[HSE06] Ga3AlBP5 in R3m: lowest optical phonon at the zone centre (negative if imaginary) = 65.07 cm⁻¹
[PBEsol] Hf₆CNO in P312, trigonal, [1-100] axis strained uniaxially by -3%: lowest optical phonon at the zone centre (negative if imaginary) = 89.78 cm⁻¹
[WC] InAsO4 in Cmcm: lowest optical phonon at the zone centre (negative if imaginary) = 71.79 cm⁻¹
[PBEsol] FeCr₃Mo₂ in R-3m, rhombohedral, under 8 GPa: lowest optical phonon at the zone centre (negative if imaginary) = 144.3 cm⁻¹
[r2SCAN] ordered InAs₀.₆Sb₀.₄ in I-4m2, tetragonal: lowest optical phonon at the zone centre (negative if imaginary) = 35.83 cm⁻¹, mean lattice thermal conductivity at 300 K = 10.86 W/(m K), lattice thermal conductivity across the c axis at 300 K = 12.31 W/(m K), mean lattice thermal conductivity at 300 K with a single isotope of each element = 10.89 W/(m K)
[PET-OMat-S (machine-learned potential)] InB₃P₂Sb₂ in P-4m2, tetragonal: lowest optical phonon at the zone centre (negative if imaginary) = 76.79 cm⁻¹
[rev-vdW-DF2] SnCa₂Te₃ in P-3m1, trigonal: lowest optical phonon at the zone centre (negative if imaginary) = 56.42 cm⁻¹
[PBEsol] HfGeO₄ in I4₁/a, tetragonal: lowest optical phonon at the zone centre (negative if imaginary) = 139.9 cm⁻¹, mean lattice thermal conductivity at 300 K = 11.09 W/(m K), lattice thermal conductivity across the c axis at 300 K = 12.17 W/(m K), lattice thermal conductivity along the c axis at 300 K = 8.933 W/(m K), mean lattice thermal conductivity at 300 K with a single isotope of each element = 11.19 W/(m K)
[HSE06] ordered Cd₀.₂₅Zn₀.₇₅Se in P-4m2, tetragonal, +1.5% (110) biaxial strain: lowest optical phonon at the zone centre (negative if imaginary) = 47.13 cm⁻¹
[rVV10] rhombohedral Sb₂Te₃ in R-3m, rhombohedral, shear strain of +1.2% between the [11-20] and [0001] directions: lowest optical phonon at the zone centre (negative if imaginary) = 44.34 cm⁻¹
[HISS] SiS2 in Pna21, +0.75% biaxial strain in the (001) plane: lowest optical phonon at the zone centre (negative if imaginary) = 94.47 cm⁻¹
[PET-MAD-S 1.6 (machine-learned potential)] Mo₅Nb in P4/mmm, tetragonal: lowest optical phonon at the zone centre (negative if imaginary) = 91.34 cm⁻¹
[PBEsol] Ag₅MgSr in I-4m2, tetragonal, [001] axis strained uniaxially by -0.75%: lowest optical phonon at the zone centre (negative if imaginary) = 67.48 cm⁻¹
[PBEsol] In3AlP3Sb in Pmm2, +1% biaxial strain in the (100) plane: lowest optical phonon at the zone centre (negative if imaginary) = 59.45 cm⁻¹
[PBEsol] LaSO in Cmce, orthorhombic: lowest optical phonon at the zone centre (negative if imaginary) = 67.51 cm⁻¹, mean electronic relative permittivity = 6.071, long-wavelength refractive index (mean over directions) = 2.464
[HSE06] β-Li₃Sb: lowest optical phonon at the zone centre (negative if imaginary) = 169.8 cm⁻¹